Computed values

MgCu2-type ScNi$_{2}$
functional: r²SCAN
C11: 221 GPa
C12: 123 GPa
C44: 83.3 GPa

Li2Ni(CO3)2 (space group P21/c)
functional: HSE06
maximum magnitude of the atomic-sphere moment μ(Ni): 1.71 Bohr magnetons